DFT results

Calculations on monoclinic Pd8In2Sn (#12) with r2SCAN yield a hull distance of 44 meV per atom, a crystal binding energy relative to isolated atoms of 4.19 eV atom⁻¹, a density of states at the Fermi energy of 0.43 per eV per atom, a Sommerfeld constant without mass enhancement of 11.3 mJ/(mol K²), a ρ_calc of 11.16 g/cm3 and a formation energy per atom including spin-orbit coupling of -0.471 eV atom⁻¹. With PBEsol+DMFT, we obtain for trigonal PdAg2I6 (#162) a coefficient of the T-linear term in the electronic heat capacity of 9.918 mJ/(mol K²).